Calculated properties

compound	symmetry	case	functional	result
CaP3	P-1	holes	HSE06 with spin–orbit coupling	(S²σ/τ)_max at T = 300 K 5.4 ×10¹⁰ W/(m K² s); (S²σ/τ)_max at T = 600 K 18 ×10¹⁰ W/(m K² s); (S²σ/τ)_max at T = 900 K 31 ×10¹⁰ W/(m K² s)
Ag2IF·H2O	#4	hole carriers	r²SCAN with spin–orbit coupling	(S²σ/τ)_max at T = 300 K 7.5 ×10¹⁰ W/(m K² s); (S²σ/τ)_max at T = 600 K 14 ×10¹⁰ W/(m K² s); (S²σ/τ)_max at T = 900 K 19 ×10¹⁰ W/(m K² s)
InPSeS3	#1	electrons in the conduction band	r²SCAN with spin–orbit coupling	maximum power factor per unit relaxation time (PF/τ) for Seebeck magnitudes ≥ 100 μV/K at 300 K 8.0 ×10¹⁰ W/(m K² s)
Bi2TiO5	Cmc21	holes	HSE06 with spin–orbit coupling	(S²σ/τ)_max at T = 300 K 9.3 ×10¹⁰ W/(m K² s); (S²σ/τ)_max at T = 600 K 19 ×10¹⁰ W/(m K² s); (S²σ/τ)_max at T = 900 K 23 ×10¹⁰ W/(m K² s)
Al2BiSb	I-42d	electrons	HSE06 with spin–orbit coupling	maximum power factor per unit relaxation time (PF/τ) for Seebeck magnitudes ≥ 100 μV/K at 300 K 15 ×10¹⁰ W/(m K² s)
Mg2C3 (dimagnesium tricarbide)	#12	hole carriers	HSE06 with spin–orbit coupling	(S²σ/τ)_max at T = 300 K 24 ×10¹⁰ W/(m K² s); (S²σ/τ)_max at T = 600 K 62 ×10¹⁰ W/(m K² s); (S²σ/τ)_max at T = 900 K 95 ×10¹⁰ W/(m K² s)
BaGe6N8	#44	hole carriers	r²SCAN with spin–orbit coupling	(S²σ/τ)_max at T = 300 K 21 ×10¹⁰ W/(m K² s); (S²σ/τ)_max at T = 600 K 29 ×10¹⁰ W/(m K² s); (S²σ/τ)_max at T = 900 K 31 ×10¹⁰ W/(m K² s)
IrBr3 (iridium tribromide)	#12	electrons in the conduction band	r²SCAN with spin–orbit coupling	(S²σ/τ)_max at T = 300 K 22 ×10¹⁰ W/(m K² s); (S²σ/τ)_max at T = 600 K 35 ×10¹⁰ W/(m K² s); (S²σ/τ)_max at T = 900 K 39 ×10¹⁰ W/(m K² s)